Calculated properties

stannite Cu2CdSnSe4 (I-42m); r2SCAN; Fermi-level density of states g(E_F) in the presence of SOC: 0.00 per eV per atom
C26H36N4O8Zn (P-1); r2SCAN; electronic band gap at the r2SCAN level without SOC: 3.24 eV
SnSr4Te5 (I4/mmm), p-type carriers; r2SCAN + SOC (remark: The undoped crystal's own electrons and holes change the coefficient by 10 μV/K or more up to 10¹⁸ per cm³ at 900 K, and the second set's often at heavier doping and lower temperature too. Those values hang on the gap, and on giving electrons and holes the same relaxation time. r2SCAN usually makes a gap too narrow. HSE06 gives these bands a gap of 1.07 eV); maximum PF/τ at room temperature with a Seebeck coefficient of at least 100 μV/K in magnitude: 6.8 ×10¹⁰ W/(m K² s); maximum PF/τ at 600 K with a Seebeck coefficient of at least 100 μV/K in magnitude: 13 ×10¹⁰ W/(m K² s)
Zr2CuAl (P4/mmm); r2SCAN; PDOS(E_F) of zirconium 4d orbitals per eV per atom of Zr: 0.87; PDOS(E_F) of copper 3d orbitals per eV per atom of Cu: 0.10; PDOS(E_F) of aluminum 3p orbitals per eV per atom of Al: 0.12
Li3TeS3F (R3m); HSE06; volume per atom: 20.7 Å³ per atom
GaMg2SbO6 (R3); r2SCAN; compression modulus: 170 GPa
VNpCsI6 (P312); r2SCAN+U; magnetization M: 0.78 μB per atom
skutterudite IrP3 (Im-3); r2SCAN; compression modulus: 183 GPa
Cs3LaF7 (Cm); r2SCAN; net magnetization: 0.042 T
GeP7 (P2_1/c); r2SCAN + SOC (remark: The undoped crystal's own electrons and holes change the coefficient by 10 μV/K or more up to 10¹⁹ per cm³ at 900 K, and the second set's often at heavier doping and lower temperature too. Those values hang on the gap, and on giving electrons and holes the same relaxation time. r2SCAN usually makes a gap too narrow. HSE06 gives these bands a gap of 1.12 eV); electrical conductivity per relaxation time σ/τ of the undoped material at 600 K: 0.0043 ×10¹⁸ per Ω m s; electrical conductivity per relaxation time σ/τ of the undoped material at 900 K: 0.090 ×10¹⁸ per Ω m s
4Ha-tantalum(IV) selenide; r2SCAN+rVV10; magnetization M: 0.26 μB per atom
α-Na2Cr2O7 (P-1); SG4; theoretical widest gap in the density of states around E_F: 2.664 eV; theoretical electronic gap between occupied and empty levels: 2.664 eV
fluorite-type PbF2(111) with a NiAl(110) overlayer; r2SCAN+rVV10 (remark: this method failed its lab check); interfacial work of separation: 0.78 J/m2; W_ad (capped at 2γ_metal): 0.78 J/m2; wetting angle: 128 °
CuCeCsS3 (Cmcm); r2SCAN+rVV10; volume per atom: 26.3 Å³ per atom
GaBaF5 (C2/c); r2SCAN; magnitude of the Ga quadrupole coupling constant: 40.8 MHz; position of the highest-frequency peak in the gallium NQR spectrum: 22.2 MHz
Na2LiSbS4 (I-4); r2SCAN (remark: doubtful: it relaxed to a cell whose proportions differ from the given one's by over 8%); volume per atom: 24.3 Å³ per atom